Simulation summary

According to r2SCAN+rVV10, C8H19AlCl2N2 (space group P21) has a stiffness matrix element C46 of 0.5 GPa.
At the r²SCAN level, Cu3MgScSe4 (copper magnesium scandium selenide) (space group P-43m) shows a stiffness matrix element C11 of 92.6 GPa, a stiffness matrix element C12 of 48.2 GPa and a stiffness matrix element C44 of 24.5 GPa.
At the r2SCAN+rVV10 level, Ge(SO4)2 (space group C2/c) shows a stiffness matrix element C11 of 58.6 GPa, a stiffness matrix element C12 of 11.1 GPa, a stiffness matrix element C13 of 27.3 GPa, a stiffness matrix element C22 of 21.1 GPa, a stiffness matrix element C23 of 4.7 GPa and a stiffness matrix element C33 of 74.1 GPa.
According to r²SCAN, intermetallic MgNiIn2 (space group Cmcm) has a stiffness matrix element C44 of 28.3 GPa, a stiffness matrix element C55 of 48.5 GPa and a stiffness matrix element C66 of 29.0 GPa.
At the r2SCAN+rVV10 level, C14H30N4O10 (space group P-1) shows a stiffness matrix element C45 of 2.1 GPa, a stiffness matrix element C46 of 0.5 GPa and a stiffness matrix element C56 of 2.4 GPa.
At the r²SCAN level, intermetallic LaPd3Au2 (space group P6/mmm) shows a stiffness matrix element C11 of 194 GPa, a stiffness matrix element C12 of 99.9 GPa, a stiffness matrix element C13 of 92.1 GPa, a stiffness matrix element C33 of 252 GPa and a stiffness matrix element C44 of 43.0 GPa.
According to r2SCAN+rVV10, GaCrSe3 (gallium chromium selenide) (space group Cmc2_1) has a stiffness matrix element C11 of 117 GPa, a stiffness matrix element C12 of 17.5 GPa, a stiffness matrix element C13 of 35.7 GPa, a stiffness matrix element C22 of 43.0 GPa, a stiffness matrix element C23 of 12.5 GPa and a stiffness matrix element C33 of 134 GPa.
At the r2SCAN+rVV10 and r2SCAN level, Ba2LaAlS5 (barium lanthanum aluminum sulfide) (space group Cmc2_1) shows a stiffness matrix element C44 of 18.6 GPa, a stiffness matrix element C55 of 36.3 GPa and a stiffness matrix element C66 of 27.5 GPa.
According to r2SCAN+rVV10, Ba2PdSi (barium palladium silicide) (space group R3m) has a stiffness matrix element C11 of 47.5 GPa, a stiffness matrix element C12 of 22.5 GPa, a stiffness matrix element C13 of 3.4 GPa, a stiffness matrix element C33 of 26.3 GPa, a stiffness matrix element C44 of 1.4 GPa and a stiffness matrix element C14 of 0.7 GPa.
According to r²SCAN, YSc3P4 (yttrium scandium phosphide) (space group Cmmm) has a stiffness matrix element C11 of 184 GPa, a stiffness matrix element C12 of 37.6 GPa, a stiffness matrix element C13 of 73.4 GPa, a stiffness matrix element C22 of 220 GPa, a stiffness matrix element C23 of 37.5 GPa and a stiffness matrix element C33 of 184 GPa.
At the r²SCAN level, SnW2O8 (tin tungsten oxide) (space group P2/c) shows a stiffness matrix element C11 of 187 GPa, a stiffness matrix element C12 of 68.2 GPa, a stiffness matrix element C13 of 75.0 GPa, a stiffness matrix element C22 of 208 GPa, a stiffness matrix element C23 of 96.9 GPa and a stiffness matrix element C33 of 201 GPa.
At the r²SCAN level, La3Cu3Sb4 (lanthanum copper antimonide) (space group I-43d) shows a stiffness matrix element C11 of 141 GPa, a stiffness matrix element C12 of 40.3 GPa and a stiffness matrix element C44 of 48.2 GPa.
At the r2SCAN+rVV10 level, Ge2SiAs3 (space group C2/m) shows a stiffness matrix element C46 of 16.0 GPa.
At the r²SCAN level, intermetallic Ta3W (space group Cmcm) shows a stiffness matrix element C44 of 70.0 GPa, a stiffness matrix element C55 of 81.8 GPa and a stiffness matrix element C66 of 68.2 GPa.
At the r2SCAN+rVV10 level, CuRhTe4 (copper rhodium telluride) (space group P2/m) shows a stiffness matrix element C11 of 63.8 GPa, a stiffness matrix element C12 of 31.5 GPa, a stiffness matrix element C13 of 12.5 GPa, a stiffness matrix element C22 of 134 GPa, a stiffness matrix element C23 of 24.6 GPa and a stiffness matrix element C33 of 72.8 GPa.
According to r2SCAN+rVV10, black phosphorus (P) has a stiffness matrix element C11 of 209 GPa, a stiffness matrix element C12 of 5.8 GPa, a stiffness matrix element C13 of 40.5 GPa, a stiffness matrix element C22 of 48.9 GPa, a stiffness matrix element C23 of -3.0 GPa and a stiffness matrix element C33 of 58.1 GPa.
At the r²SCAN level, BaCrRuP2 (barium chromium ruthenium phosphide) (space group I-4m2) shows a stiffness matrix element C11 of 158 GPa, a stiffness matrix element C12 of 45.5 GPa, a stiffness matrix element C13 of 58.2 GPa, a stiffness matrix element C33 of 104 GPa, a stiffness matrix element C44 of 39.1 GPa and a stiffness matrix element C66 of 70.6 GPa.
According to r²SCAN, intermetallic La6RhIr2Pt (space group R3) has a stiffness matrix element C15 of -1.5 GPa.
At the r²SCAN level, CsCr5S8 (space group C2/m) shows a stiffness matrix element C44 of 42.8 GPa, a stiffness matrix element C55 of 30.8 GPa, a stiffness matrix element C66 of 44.2 GPa, a stiffness matrix element C15 of 0.3 GPa, a stiffness matrix element C25 of 7.3 GPa and a stiffness matrix element C35 of 16.1 GPa.
According to r²SCAN, Ca2Ni3B6 (calcium nickel boride) (space group Cmmm) has a stiffness matrix element C11 of 298 GPa, a stiffness matrix element C12 of 102 GPa, a stiffness matrix element C13 of 106 GPa, a stiffness matrix element C22 of 365 GPa, a stiffness matrix element C23 of 57.9 GPa and a stiffness matrix element C33 of 302 GPa.
According to r²SCAN, intermetallic LaSc2Cu4Al (space group R-3m) has a stiffness matrix element C11 of 116 GPa, a stiffness matrix element C12 of 46.5 GPa, a stiffness matrix element C13 of 58.9 GPa, a stiffness matrix element C33 of 85.7 GPa, a stiffness matrix element C44 of 24.8 GPa and a stiffness matrix element C14 of 2.0 GPa.
According to r²SCAN, CrPt2Si3 (space group Pmc21) has a stiffness matrix element C44 of 44.3 GPa, a stiffness matrix element C55 of 102 GPa and a stiffness matrix element C66 of 139 GPa.
According to r2SCAN+U, Cu4MnCl6F (space group F-43m) has a stiffness matrix element C11 of 50.2 GPa, a stiffness matrix element C12 of 42.1 GPa and a stiffness matrix element C44 of 14.5 GPa.
At the r²SCAN level, SrPt2S4 (strontium platinum sulfide) (space group P2_1/m) shows a stiffness matrix element C11 of 85.9 GPa, a stiffness matrix element C12 of 47.7 GPa, a stiffness matrix element C13 of 45.9 GPa, a stiffness matrix element C22 of 115 GPa, a stiffness matrix element C23 of 36.7 GPa and a stiffness matrix element C33 of 70.6 GPa.